Task: estimate the r2SCAN result for strontium hexafluorogermanate (#225).
Answer: distance to the next valence band 0.00 eV

Task: estimate the r2SCAN result for lanthanum magnesium titanate (#12).
Answer: distance to the next valence band 0.01 eV

Task: estimate the r2SCAN+rVV10 result for RbBeP (C2/m).
Answer: distance to the next valence band 0.18 eV

Task: estimate the r2SCAN+rVV10 result for LiAg2YBr6 (#148).
Answer: distance to the next valence band 0.00 eV

Q: What does r2SCAN+rVV10 give for ErInSnCl6 (#149)?
A: The distance to the next valence band is 0.91 eV.

Q: What does r2SCAN+rVV10 give for BaSnSiSe4 (#11)?
A: The distance to the next valence band is 0.00 eV.

Q: What does r2SCAN give for dipotassium imidodisulfate (#15)?
A: The distance to the next valence band is 0.00 eV.

Q: What does r2SCAN give for Rb3ScNb2O8 (#164)?
A: The distance to the next valence band is 0.00 eV.

Task: estimate the r2SCAN result for MgAs4 (#92).
Answer: distance to the next valence band 0.02 eV

Q: What does r2SCAN+rVV10 give for RbBi2Br7 (#2)?
A: The distance to the next valence band is 0.00 eV.

Q: What does r2SCAN+rVV10 give for RbPdHBr6 (P-1)?
A: The distance to the next valence band is 0.25 eV.

Task: estimate the r2SCAN+rVV10 result for C6H5ClN2O2 (P-1).
Answer: distance to the next valence band 0.00 eV

Q: What does r2SCAN give for ZnPdP2O7 (Imma)?
A: The distance to the next valence band is 1.21 eV.

Q: What does r2SCAN give for strontium molybdate (#63)?
A: The distance to the next valence band is 0.00 eV.

Q: What does r2SCAN give for 15R-zinc sulfide?
A: The distance to the next valence band is 0.00 eV.

Q: What does r2SCAN+rVV10 give for KBaNbSe4 (#11)?
A: The distance to the next valence band is 0.01 eV.